Simulation summary

Ce3HfO8 (C2/c), ion: Cu, by: interstitial, directions: 1 by r2SCAN (on a learned potential's structures, which DFT didn't relax again where its forces were small, with any size correction from that potential's own relaxations) => Em (Cu_i, lowest-barrier path) 0.92 eV